{"compound": "Sr4Ru3O12", "space_group": "R-3", "method": "r²SCAN", "unit cell volume (hexagonal axes, 57 atoms) [Å³]": 710.8, "volume per atom [Å³]": 12.47}
{"compound": "Cs4RbAuO2Se", "space_group": "P4/mmm", "method": "SevenNet-0 (machine-learned potential)", "volume of the conventional unit cell (Z = 1) [Å³]": 342.0, "volume per atom [Å³]": 38.00}
{"compound": "LiBe2AlO4", "space_group": "P3m1", "method": "r²SCAN", "unit-cell volume (Z = 1) [Å³]": 59.84}
{"compound": "Sr2As2O2Te2Se", "space_group": "C2/m", "method": "r²SCAN", "unit-cell volume (18 atoms) [Å³]": 437.9}
{"compound": "IrGe2", "space_group": "Fm-3m", "method": "WC", "cell volume [Å³]": 207.4, "number of formula units Z": 4}
{"compound": "LaZn2GaAl", "space_group": "Imm2", "method": "r²SCAN", "conventional cell volume (10 atoms) [Å³]": 196.1, "volume per atom [Å³]": 19.61}
{"compound": "C14 YOs2", "method": "HSE06+D3", "cell volume V (Z = 4) [Å³]": 205.4}
{"compound": "Ti3ZnN", "space_group": "Pm-3m", "method": "HSE", "cell volume V [Å³]": 67.61, "number of atoms in the cell": 5}
{"compound": "GaZn5", "space_group": "P-3m1", "method": "PET-MAD-S 1.6 (machine-learned potential)", "conventional cell volume [Å³]": 89.54, "number of atoms in the cell": 6}
{"compound": "LaFeSi", "space_group": "P4/nmm", "method": "MACE-MPA-0 (machine-learned potential)", "cell volume (6 atoms) [Å³]": 117.2}
{"compound": "In3GaSe4", "space_group": "Cm", "method": "CHGNet 0.3.0+D3(BJ) (machine-learned potential)", "cell volume (16 atoms) [Å³]": 441.9, "volume per atom [Å³]": 27.62}
{"compound": "CdZn3Se2Te2", "space_group": "Cmm2", "method": "r²SCAN", "unit cell volume [Å³]": 433.6, "number of formula units Z": 2, "volume per atom [Å³]": 27.10}
{"compound": "SnSi4Ge", "space_group": "Cm", "method": "HSE", "unit cell volume [Å³]": 272.4, "number of atoms in the cell": 12}
{"compound": "K2Sc2Se3S", "space_group": "Pm", "method": "r²SCAN+rVV10", "conventional cell volume (8 atoms) [Å³]": 199.4}
{"compound": "Li2TaNbO6", "space_group": "R3", "method": "vdW-DF2", "volume of the conventional unit cell (hexagonal axes, 30 atoms) [Å³]": 340.0, "volume per atom [Å³]": 11.33}
{"compound": "H2Si2CO3", "space_group": "P21", "method": "HSE", "cell volume V (Z = 2) [Å³]": 186.6}